Calculated properties

HSE06+SOC predicts that the InGaAs (In fraction 0.5)/In0.6875Al0.3125As0.5P0.5 interface grown on InP(001) has a conduction band lineup (In0.6875Al0.3125As0.5P0.5 measured from In0.5Ga0.5As) of 0.471 eV, a valence band lineup (In0.5Ga0.5As measured from In0.6875Al0.3125As0.5P0.5) of 0.330 eV, a calculated bandgap of In0.5Ga0.5As of 0.652 eV and a calculated bandgap of In0.6875Al0.3125As0.5P0.5 of 1.453 eV.
r2SCAN+D3(BJ) gives Pd4Te3SeCl8 (Cm) a hole effective mass (harmonic mean over directions) of 1.164 m0.
SevenNet-0 (machine-learned potential) predicts that Cu2HgO3 (R-3m) has a softest optical mode frequency at q = 0 (negative if unstable) of -154.9 cm-1.
HISS predicts that orthorhombic Fr3CsPt2H4 (Amm2) ((100) in-plane biaxial strain of +1.5%) has a softest optical mode frequency at q = 0 (negative if unstable) of 19.38 cm-1.